| crystal | symmetry | system | method | remark | cleavage energy [J/m²] |
|---|---|---|---|---|---|
| Sn2SSe | Amm2 | sheet, 1 layer | rev-vdW-DF2 | - | 0.5 |
| MoSSe | No. 164 | nanosheet, 1 layer thick | PET-MAD-S 1.6+D3(BJ) (machine-learned potential) | - | 0.4 |
| monoclinic GaTe | - | nanosheet, number of layers: 2 | PET-MAD-S 1.6+D3(BJ) (machine-learned potential) | - | 0.3 |
| CuHFCl | No. 160 | nanosheet, number of layers: 4 | r2SCAN+D3(BJ)-ATM | - | 1.1 |
| Fe2SeTe | P4/nmm | sheet, 1 layer | PBE+D3(BJ) | - | 0.6 |
| 2H-TaS$_{2}$ | - | nanosheet, number of layers: 2 | PBE+D3(BJ) | - | 0.6 |
| Sn$_{2}$ZrHfS$_{8}$ | No. 6 | nanosheet, 1 layer thick | PET-OMat-S+D3(BJ) (machine-learned potential) | - | 0.4 |
| 4H-SnS2 | P63mc | sheet, 2 layers | PBEsol+D3 | - | 0.4 |
| SnCuO$_{2}$ | No. 99 | nanosheet, number of layers: 3 | DFT (LDA) | doubtful | 0.5 |
| In$_{4}$Se$_{3}$S | No. 6 | nanosheet, 1 layer thick | PBE+D3(BJ) | - | 0.3 |
| Ni$_{2}$CuI$_{6}$ | No. 12 | nanosheet, number of layers: 2 | WC | not the ground state; doubtful: it includes the strain energy of another functional's geometry | 0.0 |
| SbBr$_{3}$ | No. 12 | nanosheet, 1 layer thick | PBE+D3(BJ) | - | 0.2 |
| Mo2S3Se | Pm | sheet, 4 layers | PET-OMat-S+D3(BJ) (machine-learned potential) | - | 0.5 |
| 2H-WSSe | - | nanosheet, number of layers: 2 | PBE+D3(BJ) | - | 0.6 |
| Ga$_{2}$TeSe | No. 186 | nanosheet, number of layers: 2 | DFT (LDA) | - | 0.2 |
| ZnTa$_{2}$S$_{4}$ | No. 164 | nanosheet, number of layers: 2 | DFT (LDA) | - | 0.3 |
| MoWS$_{4}$ | No. 59 | nanosheet, number of layers: 3 | PBE+D3(BJ) | - | 0.6 |
| Ni$_{2}$Cl$_{3}$Br | No. 12 | nanosheet, number of layers: 2 | DFT (LDA) | - | 0.2 |
| CdI2-type MgI$_{2}$ | - | nanosheet, 1 layer thick | PBE+D3(BJ) | - | 0.2 |
| PtSeTe | P3m1 | sheet, 2 layers | PBE+D3(BJ) | - | 0.9 |
| AlB$_{5}$N$_{6}$ | No. 8 | nanosheet, number of layers: 2 | rev-vdW-DF2 | - | 0.6 |
| alpha-SnS | Pnma | sheet, 2 layers | rVV10 | - | 0.6 |
| Bi2Te2Se | R-3m | sheet, 3 layers | PBE+D3(BJ) | - | 0.4 |
| Hf2ZrS6 | C2/m | sheet, 2 layers | PBE+D3(BJ) | - | 0.4 |